Calculated properties

tetragonal Mn2NiSi (I4/mmm) by PBEsol (remark: another spin order may be lower) => total magnetic moment 3.09 μB per formula unit
Na2CuF4 (P21/c) by r2SCAN+rVV10 => net moment per formula unit 1.00 μB
Ba2ZnGe2OS6 (P-421m) by r²SCAN => total magnetic moment 0.00 μB per formula unit
trigonal MnSe2 (P-3m1) by rev-vdW-DF2 => magnetic moment 2.72 μB per formula unit
rhombohedral CsPuS2 (R-3m) by r2SCAN+rVV10 => total spin moment 5.0 μB per formula unit
orthorhombic FeMnNiO4 (Imma) by r²SCAN => magnetic moment 1.00 μB per formula unit
orthorhombic CdNpO4 (Cmmm) by r²SCAN => magnetic moment 0.00 μB per formula unit
monoclinic As4Sc8Se3 (C2/m) by r2SCAN+rVV10 => net magnetic moment 0.00 μB per formula unit